Computed values

| crystal | symmetry | theory | result |
|---|---|---|---|
| AlB2-type WB2 | - | optB88-vdW | unit cell volume 26.83 Å³; number of atoms in the cell 3; volume per atom 8.943 Å³ |
| PbCoPuO6 | P-31c, no. 163 | r²SCAN+U | unit cell volume 250.6 Å³; number of formula units Z 2 |
| ordered Ga0.5AlIn0.5O3 | Cm, no. 8 | PBE | unit cell volume 218.9 Å³; number of atoms in the cell 20; volume per atom 10.95 Å³ |
| Zn8PdSc15O32 | C2/m | HSE06 | unit cell volume 1329 Å³; number of atoms in the cell 112 |